| Crystal | Symmetry | System | Method | Mean outward shift of the defect site's first shell of neighbours [Å] | Largest shift of a host atom [Å] |
|---|---|---|---|---|---|
| CaY₃Pt₈ | P3m1 | neutral Y-on-Pt antisite (site 4 of 4), 36-site supercell | DFT (r2SCAN) | 0.018 | 0.280 |
| ScPtPdNi | Pmmm | neutral Pt-on-Sc antisite, 32-atom cell | DFT (r2SCAN) | -0.027 | 0.077 |
| Y2NiAl4Si2 | I4/mmm | neutral Y vacancy, 36-atom cell | DFT (r2SCAN) | -0.040 | 0.083 |